Calculations on rhombohedral ThHTeI (R3m) with r2SCAN+rVV10 yield a Te 5s-band center vs. VBM (occupied states) of -9.58 eV, a 5p orbital population per Te atom (occupied states) of 4.3, a Te 5p-band center vs. VBM (occupied states) of -1.05 eV, a 5p orbital population per I atom (occupied states) of 5.1 and an I 5p-band center vs. VBM (occupied states) of -2.79 eV.